Formula & Space group & Theory & Remark & Result \\
\hline
LiInGeTe4 & Pc & r2SCAN+rVV10 & - & volume of the conventional unit cell (14 atoms) 462.6 Å³; volume per atom 33.04 Å³ \\
Fe3PtNi8 & Pmmm & PBEsol & - & volume of the conventional unit cell 132.7 Å³; number of formula units Z 1 \\
MgHg2ZnTe4 & Pmm2 & r2SCAN & doubtful: two programs disagree under PBEsol & volume of the conventional unit cell 265.7 Å³; number of formula units Z 1 \\
AlIn3Ga4O12 & P-3m1 & PBE & - & volume of the conventional unit cell 230.7 Å³; number of formula units Z 1 \\
CdZn6Se3Te4 & R3m & Stillinger-Weber (force field) & - & volume of the conventional unit cell (hexagonal axes, 42 atoms) 1113 Å³ \\
BaPtGe3 & I4mm & optPBE-vdW & - & volume of the conventional unit cell (Z = 2) 224.8 Å³; volume per atom 22.48 Å³ \\
Cu3TaSe4 & P-43m & PBEsol & - & volume of the conventional unit cell (8 atoms) 175.8 Å³; volume per atom 21.98 Å³ \\
Ba2CrNbSO5 & I4mm & PBEsol & not the ground state & volume of the conventional unit cell 286.7 Å³; number of formula units Z 2 \\